Calculated properties

Formula & Space group & Functional & Result \\
\hline
AgP$_{2}$S$_{6}$V & P2/c, no. 13 & r2SCAN & mean-field ordering temperature 397 K; paramagnetic Curie temperature θ$_{p}$ -389 K; energy span of the magnon dispersion 116 meV; spin-wave velocity v$_{sw}$ (maximum) 52 km s⁻¹; lowest magnon velocity 3.6 km s⁻¹ \\
Ba2Cu2O5 & Pbam & r2SCAN & mean-field ordering temperature 38 K; paramagnetic Curie temperature θ$_{p}$ 38 K; energy span of the magnon dispersion 296 meV \\